First-principles data

crystal & space group & theory & photon-energy span of the hyperbolic band [eV] & chroma C* & L* colour parameter & a* (CIE 1976 L*a*b*) & CIELAB b* & lowest plasma energy ħω_p over all polarisations [eV] \\
\hline
CaAlSi & Pnma, orthorhombic & r²SCAN & 0.00 & 5 & 75 & 5 & -2 & 2.98 \\
TmCo2Ga3 & Cmcm & r²SCAN & 0.00 & 4 & 74 & 1 & 4 & 2.78 \\